DFT results

Calculations on K2NpSbTe4 (P2/m) with r2SCAN+rVV10 yield a largest sphere-integrated spin magnetic moment of 3.84 μB.
Calculations on a P-3m1 PtS2(0001)/I4/mcm KN3(100) stack with r2SCAN+rVV10 yield an ideal work of separation of 0.276 J m-2, a shortest interfacial contact distance of 3.16 Å and an interfacial dipole shift of 0.248 eV.
With r2SCAN+rVV10, we obtain for Dy10 Sb3 Sn3 (P-62m) a shear modulus of elasticity of 46 GPa and a tensile modulus of 114 GPa.
Calculations on Br5 Co1 Cu1 Rb1 (C2/c) with r2SCAN+U+rVV10 yield an abs(C_Q) for Cu of 57.9 MHz, a highest nuclear quadrupole resonance frequency of copper of 29.0 MHz, a V_zz at the Co nucleus of -2.01 ×10²¹ V/m², an EFG asymmetry parameter η at the Co site of 0.56, an abs(C_Q) for Co of 20.4 MHz and a highest nuclear quadrupole resonance frequency of cobalt of 4.23 MHz.
Calculations on LaSb (P4/mmm) with r2SCAN+rVV10 yield an average atomic basin volume of lanthanum from Bader analysis of 24.2 Å^3 and an average atomic basin volume of antimony from Bader analysis of 35.8 Å^3.
Calculations on Al2 Cu1 Si1 (P63/mmc) with SevenNet-l3i5 (machine-learned potential) (remark: doubtful: it relaxed to a cell whose proportions differ from the given one's by over 8%) yield a mean atomic volume of 15.8 A^3/atom.
Calculations on Co2 Ga1 Ta1 (111) (Fm-3m) (top layer a half-occupied layer of Ga, then Co) with r2SCAN yield a scalar surface stress ½ Tr f (positive if tensile) of 1.8 N/m.
Calculations on Mo1 O4 Rb3 (Pmn21) with r2SCAN+U+rVV10 yield a net magnetic moment μ of 0.00 μB/atom.